Calculated properties

HSE predicts that rhombohedral Ti₃Mo₃RhCu (R3) has a formation energy of -0.2 eV/atom. r²SCAN gives hexagonal Mg₃La₃NiPd₂ (P6̄2m) (+2% biaxial (101̄0) strain at constant perpendicular cell length) a mean distance to the nearest neighbour of 2.951 Å, a shortest distance from La to its first shell of neighbours of 3.136 Å and a longest distance from La to its first shell of neighbours of 3.505 Å.